## tungsten germanide (W3Ge4) in I4/mmm, tetragonal
r2SCAN results
formation energy from the elements: 0.12 eV per atom

## yttrium gallium telluride (Y3GaTe2) in Immm, orthorhombic
r²SCAN+rVV10 results
remark: metallic, and in good metals electrons carry most of the heat
B/G ratio: 1.72
longitudinal acoustic velocity: 4.37 km s⁻¹
S-wave velocity V_S: 2.50 km s⁻¹
average sound velocity: 2.78 km s⁻¹
Debye characteristic temperature: 273 K
minimum lattice thermal conductivity κ_min: 0.57 W/m-K

## GeS in P2_1/m, monoclinic
r²SCAN+rVV10 results
remark: doubtful: two programs disagree under rev-vdW-DF2
isotropic Poisson ratio (VRH): 0.170

## lithium scandium bismuth oxide (LiSc2BiO6) in R3, rhombohedral, R3 order with 25% unlike pairs
r2SCAN results
average volume per atom: 11.9 A^3/atom

## Ag2Au3Sn2 in C2/m
r2SCAN results
density of states at the Fermi energy including spin-orbit interaction: 0.33 per eV per atom

## Ba(PF6)F in P-1, triclinic, oxygen-for-fluorine substitution, site 2i at 0.4 0.69 0.25
r²SCAN with HSE06 band edges results
E_ZPL (electron capture, initial charge 0): 5.69 eV
mean phonon energy of the q → q − 1 electron-capture transition with q = 0: 70 meV
photoluminescence peak energy for radiative recombination of a conduction-band electron with the defect in charge state 0: 3.34 eV
emission FWHM at room temperature for electron capture in charge state 0: 1.02 eV

## Sr-Ga-Al compound Sr2GaAl2 in C2/m, monoclinic
r2SCAN results
Drude plasma frequency: 2.59 eV
rms electron group velocity at E_F: 3.95 ×10⁵ m/s
resistivity–mean free path product (ρλ): 30.6 ×10⁻¹⁶ Ω m²
lowest plasma frequency ω_p: 1.62 eV
plasma frequency along the direction where it is highest: 3.42 eV
product of bulk resistivity and mean free path (ρ_0λ) along the optimal axis: 18.6 ×10⁻¹⁶ Ω m²

## La(SeO3)F in P-1
r2SCAN results
frequency of the strongest IR mode: 646 cm⁻¹
highest infrared intensity among the vibrational modes: 994 km/mol
summed IR intensity ΣI_IR: 3604 km/mol
highest longitudinal-optic (LO) polar mode frequency: 878 cm⁻¹

## ordered Ga1.75Al0.25O3 in P-1, triclinic, at 600 K
r2SCAN results
lattice contribution to the thermal conductivity parallel to a: 6.0 W/m-K
b-direction phonon thermal conductivity k_ph: 6.2 W/m-K
κ_L,c: 7.0 W/m-K

## BaIn2Se2S2 in Cccm, orthorhombic, holes
HSE06 + spin-orbit coupling results
max. power factor/τ (Seebeck magnitude ≥ 100 μV/K, T = 300 K): 5.3 ×10¹⁰ W/(m K² s)

## Na2MgGeSe4 in I-42m
r2SCAN results
energy above the ground-state hull: 19 meV atom⁻¹
cohesive energy per atom: 3.26 eV per atom
mass per unit volume: 4.00 g/cm3

## BiZrNbO6 in P-31c
r2SCAN results
ΔE(VB1–VB2): 1.10 eV

## Cr-Mn-Fe compound CrMnFe in I4mm, tetragonal
r2SCAN results
Re ε_r at 633 nm wavelength: 5.4
Im(ε) at 633 nm: 24

## hafnium tin vanadium selenide (Hf2SnVSe8) in P3m1, trigonal
vdW-DF-cx results
N(E) within ~0.4 eV of E_F: 0.315 states/eV per atom
spin polarization ratio near the Fermi energy: 60.58 %
largest atomic spin magnetic moment: 1.348 μB

## cesium potassium silver telluride (CsKAg2Te2) in P-3m1, trigonal
SevenNet-0+D3(BJ) (machine-learned potential) results
lowest q = 0 optical phonon frequency ν_opt (minus sign if imaginary): 32.73 cm⁻¹

## CaWN3 in C2/m
r2SCAN results
mass per unit volume: 6.10 g/cm3
signed distance to the hull of all other phases (positive above): 105 meV atom⁻¹
cohesive energy per atom: 5.68 eV per atom

## Hg2GeS4 in I-42m, tetragonal
SCAN0 results
calculated energy band gap: 2.83 eV

## RaAsF in Cmcm
r²SCAN+rVV10 results
calculated energy band gap: 0.00 eV

## ScMg3Pd2 in Pmc21
r2SCAN results
Drude plasma frequency: 4.38 eV
rms electron group velocity at E_F: 5.00 ×10⁵ m/s
resistivity–mean free path product (ρλ): 14.2 ×10⁻¹⁶ Ω m²
lowest plasma frequency ω_p: 3.91 eV
plasma frequency along the direction where it is highest: 5.01 eV
product of bulk resistivity and mean free path (ρ_0λ) along the optimal axis: 10.5 ×10⁻¹⁶ Ω m²

## cubic Na2S, phosphorus-for-sulfur substitution
r²SCAN with HSE06 band edges results
unpaired-spin count for q = +2: 1
unpaired-spin count for q = +1: 2
unpaired-spin count for q = 0: 1
unpaired-spin count for q = -1: 0.00

## U3Fe2Si7 in Cmmm
r2SCAN results
G: 86.4 GPa
elastic modulus (E): 212 GPa
Poisson's ratio (μ): 0.22
mass per unit volume: 8.60 g/cm3
inverse volume compressibility: 128 GPa
universal anisotropy index A^U: 0.13
measured: density = 8.6 g/cm³ (X-ray density, X-ray diffraction)

## SiS2 in P2_1/c, monoclinic, neutral vacancy on the silicon sublattice, Si-rich
r²SCAN+rVV10 results
total magnetic moment change ΔM: 0.0 μB

## Rb-In-Pb-Sn compound Rb2In2PbSn in P4mm, tetragonal
HISS results
lowest q = 0 optical phonon frequency ν_opt (minus sign if imaginary): 19.22 cm⁻¹

## strontium magnesium rhodium germanide (SrMgRhGe2) in I-4m2, tetragonal
r2SCAN results
n(Rh 4d) per atom summed over filled states: 8.5
Rh 4d-band center vs. E_F (occupied states): -2.15 eV
n(Ge 4s) per atom summed over filled states: 1.6
Ge 4s-band center vs. E_F (occupied states): -8.66 eV
n(Ge 4p) per atom summed over filled states: 3.5
Ge 4p-band center vs. E_F (occupied states): -2.56 eV